Q: What does PET-MAD-S 1.6 (machine-learned potential) give for AlIn3S2Se4 [Cm, #8]?
A: The conventional cell volume is 640.7 Å³ and the number of formula units Z is 2.

Task: estimate the mBEEF result for ZrV2CuN [P4/mmm].
Answer: conventional cell volume (Z = 1) 66.97 Å³

Task: estimate the r²SCAN+rVV10 result for CdIn4Sb4Se [R3m, #160].
Answer: conventional cell volume (hexagonal axes, Z = 3) 1006 Å³

Task: estimate the PET-OMAD-S (machine-learned potential) result for Mg2Ga2PN [Imma].
Answer: conventional cell volume 391.3 Å³ and number of atoms in the cell 24

Task: estimate the SCAN result for Mg3Be3NiO8 [C2/m, #12].
Answer: conventional cell volume (30 atoms) 244.3 Å³

Task: estimate the r²SCAN+D3(BJ)-ATM result for Sr2ZnSb2 [Cmc21, #36].
Answer: conventional cell volume 635.4 Å³ and number of atoms in the cell 20

Task: estimate the DFT-r2SCAN result for CuAl2-type dimolybdenum boride.
Answer: conventional cell volume 145.7 Å³, number of formula units Z 4 and volume per atom 12.14 Å³

Task: estimate the AM05 result for BaMgPd2In2 [P-3m1, #164].
Answer: conventional cell volume 144.3 Å³ and number of atoms in the cell 6

Task: estimate the DFT-PBEsol result for Ni2AuCuSn4 [P-31m, #162].
Answer: conventional cell volume 441.5 Å³ and number of formula units Z 3

Task: estimate the PET-MAD-S 1.6 (machine-learned potential) result for Cu2GaBSe2S2 [Ama2, #40].
Answer: conventional cell volume 571.4 Å³ and number of atoms in the cell 32

Task: estimate the DFT (LDA) result for CuBrCl [P2/m, #10] (remark: doubtful).
Answer: conventional cell volume (6 atoms) 120.5 Å³ and volume per atom 20.08 Å³

Q: What does PBE+D3(BJ) give for Al4Se3Te3 [P2/m]?
A: The conventional cell volume is 237.6 Å³ and the number of formula units Z is 1.